{"formula": "monoclinic Mn2Fe3Ge", "sg": "P2/c, #13", "xc": "DFT (r2SCAN)", "cell volume (Z = 2) [Å³]": 145.7, "volume per atom [Å³]": 12.14}
{"formula": "geikielite (MgTiO3)", "sg": "R-3, #148", "xc": "PET-MAD-S 1.6+D3(BJ) (machine-learned potential)", "unit cell volume (hexagonal axes, Z = 6) [Å³]": 303.1}
{"formula": "V12PbAs3", "sg": "Fm-3", "xc": "DFT (PBEsol)", "unit cell volume (64 atoms) [Å³]": 862.7}
{"formula": "tetragonal Ti5Ru", "sg": "P4/mmm, #123", "xc": "DFT (r2SCAN)", "volume of the conventional unit cell [Å³]": 98.34, "number of formula units Z": 1}
{"formula": "MoCo3", "sg": "P-6m2", "xc": "DFT (PBEsol)", "unit cell volume (4 atoms) [Å³]": 46.82}
{"formula": "cubic Cu3MgMn4O12", "sg": "Im-3, #204", "xc": "r²SCAN+U", "unit-cell volume (Z = 2) [Å³]": 368.0}
{"formula": "orthorhombic Y3AlSe6", "sg": "Cmc21, #36", "xc": "DFT (r2SCAN)", "conventional cell volume (Z = 4) [Å³]": 1046}
{"formula": "monoclinic AsS2", "sg": "C2/m, #12", "xc": "r²SCAN+rVV10", "volume of the unit cell (24 atoms) [Å³]": 516.5}
{"formula": "orthorhombic AgIn2AsS4", "sg": "Pmn21, #31", "xc": "DFT (PBEsol)", "cell volume V [Å³]": 374.0, "number of formula units Z": 2}
{"formula": "hexagonal NbMoS4", "sg": "P-6m2, #187", "xc": "PBE+D3(BJ)", "conventional cell volume [Å³]": 107.5, "number of atoms in the cell": 6}
{"formula": "delafossite CuInO2", "xc": "DFT-LDA", "unit cell volume (hexagonal axes, 12 atoms) [Å³]": 159.4}
{"formula": "triclinic Sm3CBr5", "sg": "P-1, #2", "xc": "r²SCAN+rVV10", "unit cell volume (18 atoms) [Å³]": 521.1}
{"formula": "AgLaZnIn2", "sg": "I4mm", "xc": "DFT (r2SCAN)", "conventional cell volume [Å³]": 235.1, "number of atoms in the cell": 10, "volume per atom [Å³]": 23.51}
{"formula": "tetragonal Zr8Rh", "sg": "I4/mmm, #139", "xc": "DFT (r2SCAN)", "cell volume V [Å³]": 388.9, "number of formula units Z": 2, "volume per atom [Å³]": 21.60}
{"formula": "LaBiAl2O6", "sg": "Imm2", "xc": "MACE-MPA-0 (machine-learned potential)", "volume of the conventional unit cell (20 atoms) [Å³]": 228.1}
{"formula": "tetragonal Sb2OS2", "sg": "P4/nmm, #129", "xc": "MACE-MPA-0+D3(BJ) (machine-learned potential)", "volume of the conventional unit cell [Å³]": 197.5, "number of atoms in the cell": 10, "volume per atom [Å³]": 19.75}
{"formula": "tetragonal Cs2PbClI5", "sg": "I4mm, #107", "xc": "DFT (r2SCAN)", "conventional cell volume (Z = 2) [Å³]": 813.0, "volume per atom [Å³]": 45.17}
{"formula": "Cd3S2Cl2", "sg": "I213", "xc": "DFT (r2SCAN)", "unit-cell volume (28 atoms) [Å³]": 696.9, "volume per atom [Å³]": 24.89}
{"formula": "In5Al7N7", "sg": "P3m1", "xc": "DFT (r2SCAN)", "unit-cell volume (Z = 2) [Å³]": 548.7}
{"formula": "monoclinic Ti3Co3NiPtAl2", "sg": "Cm, #8", "xc": "DFT (PBEsol)", "unit cell volume (Z = 2) [Å³]": 257.0}
{"formula": "NbMo6S8", "sg": "P1", "xc": "DFT (r2SCAN)", "cell volume [Å³]": 281.7, "number of atoms in the cell": 15, "volume per atom [Å³]": 18.78}
{"formula": "cubic Ta5W3", "sg": "Im-3m, #229", "xc": "optB86b-vdW", "cell volume [Å³]": 273.0, "number of atoms in the cell": 16, "volume per atom [Å³]": 17.07}
{"formula": "Sr3FeSbO7", "sg": "I4mm", "xc": "r²SCAN+U", "conventional cell volume [Å³]": 328.8, "number of atoms in the cell": 24}
{"formula": "rhombohedral Mg4Zn4S5Se3", "sg": "R3m, #160", "xc": "PET-OMat-S (machine-learned potential)", "unit cell volume (hexagonal axes) [Å³]": 1102, "number of formula units Z": 3}